Calculated properties

At the r²SCAN level, the Ca-Ni-Pt-Zn compound Ca2NiPtZn (space group No. 44) shows an E_hull of 6 meV per atom, a cohesive energy E_c of 3.79 eV per atom, a total DOS at the Fermi energy of 0.45 per eV per atom, an unrenormalized Sommerfeld coefficient γ_0 of 5.35 mJ/(mol K²), a mass density of 6.67 g/cm^3 and a formation enthalpy with spin-orbit coupling of -0.583 eV per atom.

At the PBEsol+DMFT level, the Ta-W-V compound Ta4WV (space group No. 123) shows a linear specific heat coefficient γ of 19.728 mJ/(mol K²).

At the PBEsol+DMFT level, titanium gallium silicide (TiGaSi) (space group No. 63) shows a linear specific heat coefficient γ of 4.209 mJ/(mol K²).

According to PBEsol+DMFT, MgNb2Si2 (space group P4/mbm) has a linear specific heat coefficient γ of 8.665 mJ/(mol K²).

According to r²SCAN+rVV10, NiSbSe4 (space group P2/m) has an E_hull of 83 meV per atom, a cohesive energy E_c of 3.30 eV per atom, a total DOS at the Fermi energy of 0.33 per eV per atom, an unrenormalized Sommerfeld coefficient γ_0 of 4.62 mJ/(mol K²), a mass density of 6.01 g/cm^3 and a formation enthalpy with spin-orbit coupling of -0.208 eV per atom.

According to PBEsol+DMFT, manganese carbide (Mn23C6) (space group No. 225) (at a pressure of 4.5 GPa) has a linear specific heat coefficient γ of 155.64 mJ/(mol K²).

According to r²SCAN+U, magnesium scandium molybdenum oxide (MgScMoO4) (space group No. 74) has a phonon contribution to the entropy (T = 50 K) of 4.2 J/(mol K), a phonon contribution to the entropy (T = 100 K) of 20.3 J/(mol K), a phonon contribution to the entropy (T = 200 K) of 67.9 J/(mol K), a phonon contribution to the entropy (T = 298 K) of 114.1 J/(mol K), a phonon contribution to the entropy (T = 600 K) of 219.1 J/(mol K) and a phonon contribution to the entropy (T = 1000 K) of 303.8 J/(mol K).

At the PBEsol+DMFT level, zirconium titanium oxide (Zr2Ti3O5) (space group No. 12) shows a linear specific heat coefficient γ of 13.48 mJ/(mol K²).